DFT results

quadruple perovskite YCu$_{3}$Fe$_{4}$O$_{12}$ [Im$\bar{3}$] (T/K = 600) was studied in r2SCAN+U, where its isochoric heat capacity equals 3.85 MJ/(m³ K) and its cubic forces at classical thermal displacements percent of harmonic equals 20.
Within r2SCAN shifted to the HSE06 gap+SOC, Cs$_{2}$PdPt$_{3}$O$_{6}$ [R$\bar{3}$m] is found to have a refractive index at 589 nm (across c) of 2.35 and a refractive index at 589 nm (along c) of 2.09.
Within rigid-ion Morse (force field), Ca$_{3}$GeO$_{5}$ [P$\bar{4}$3m] is found to have a volume of 14.8 Å³/atom.
Y$_{4}$NiRh [C2/c] was studied in DFT (r2SCAN), where its width of hyperbolic range equals 0.00 eV and its mean interband ε2 from 800 to 2500 nm equals 36.
Within DFT (r2SCAN), PtGeSe [Pca2$_{1}$] is found to have a shear modulus of 77.2 GPa, a Young's modulus of 194 GPa, a Poisson ratio of 0.26, a density of 10.3 g/cm³, a hydrostatic bulk modulus of 134 GPa and a universal anisotropy index of 0.26. Measurements on it find a density of 10.57 g/cm³ (X-ray density).
Within r2SCAN+rVV10, CsGdSe$_{4}$ [P4/nbm] is found to have a volume of 29.5 Å³/atom.
Cd6TeS4Se [Cm] was studied in hybrid DFT (HSE06), where its calculated band gap equals 1.86 eV.
GaCuSiO4 [Imma, no. 74] was studied in MACE-MPA-0 (machine-learned potential), where its shear modulus (Hill average) equals 36.86 GPa, its Young's modulus (Hill average) equals 101.6 GPa, its Poisson's ratio (Hill average) equals 0.379, its longitudinal speed of sound in a polycrystal equals 6.037 km/s, its transverse speed of sound in a polycrystal equals 2.667 km/s and its elastic Debye temperature equals 411.7 K.
CaYCuSeS2 [Cmcm, no. 63] was studied in r2SCAN+SOC, where its undoped Seebeck coefficient (900 K) equals -248 μV/K.
Within r2SCAN+U shifted to the HSE06 gap, KNi(SeO4)2 [P-1] is found to have a calculated onset above band gap of 0.05 eV, an onset of direct absorption at 10 per μm of 2.71 eV, a direct absorption at 589 nm of 0.00 per μm and an efficiency of an ideal solar cell 0.5 μm thick by direct absorption of 15.7 %.
TlAgS [P$\bar{6}$m2] was studied in DFT (r2SCAN) (remark: without LO-TO splitting), where its top optical phonon equals 209 cm-1.
C$_{4}$H$_{20}$N$_{18}$O$_{2}$ [P$\bar{1}$] was studied in r2SCAN+rVV10, where its energy of formation equals -0.16 eV/atom.
rock-salt CaTe [Fm-3m] was studied in r2SCAN+rVV10, where its lattice thermal conductivity in its best direction at 300 K by the Boltzmann equation in r2SCAN equals 11.61 W/(m K).
ordered Al$_{0.4}$In$_{0.4}$Ga$_{0.2}$N [R$\bar{3}$m] was studied in DFT (r2SCAN) (remark: doubtful), where its hole mass (harmonic mean over directions) equals 0.700 m_e.
Within CAM-B3LYP, ordered ZnS$_{0.125}$Se$_{0.875}$ [P3m1] is found to have a calculated band gap of 5.04 eV.
PbTiWO$_{6}$ [P$\bar{3}$1c] was studied in DFT (r2SCAN), where its mean Bader basin volume (Pb) equals 21.6 Å³, its mean Bader basin volume (Ti) equals 6.8 Å³, its mean Bader basin volume (W) equals 8.7 Å³ and its mean Bader basin volume (O) equals 14.5 Å³.